{"compound": "Ti6Ta3C6Sb2Cl4", "space_group": "C2/m", "method": "r2SCAN meta-GGA", "cell volume V [Å³]": 622.0, "number of atoms in the cell": 42, "volume per atom [Å³]": 14.81}
{"compound": "Ag2CuAlO4", "space_group": "P2/m", "method": "r2SCAN meta-GGA", "cell volume V (Z = 1) [Å³]": 90.72}
{"compound": "NaBaAs", "space_group": "Pnma", "method": "r2SCAN+rVV10", "cell volume V [Å³]": 355.4, "number of formula units Z": 4}
{"compound": "Rb3PSe4", "space_group": "I-43m", "method": "rev-vdW-DF2", "cell volume V [Å³]": 541.0, "number of formula units Z": 2}